DFT results

Within HSE, ThP2O7 in Pa-3 is found to have a calculated Eg^dir of 7.41 eV, a calculated band gap including spin-orbit coupling of 7.34 eV and a calculated direct band gap with SOC of 7.41 eV.
Within r²SCAN, Ba2TcO4 (barium technetium oxide) in I4/mmm, no. 139 is found to have a mean local plus induced spin moment per Tc atom of 2.66 μB.
EuCo2Ga3 in Cmcm was studied in r²SCAN, where its electric field gradient (EFG) Vzz at europium nuclei equals -11.7 ×10²¹ V/m², its asymmetry parameter of the electric field gradient at Eu equals 0.02, its absolute value of the nuclear quadrupole coupling constant of europium equals 255 MHz, its highest nuclear quadrupole resonance frequency of europium equals 76.4 MHz, its electric field gradient (EFG) Vzz at cobalt nuclei equals 1.22 ×10²¹ V/m² and its asymmetry parameter of the electric field gradient at Co equals 0.63.
Within AM05, Br5 Cl1 Cs2 Pb1 in I4mm, no. 107 is found to have a lowest zone-center optical phonon frequency (negative if imaginary) of 19.81 1/cm.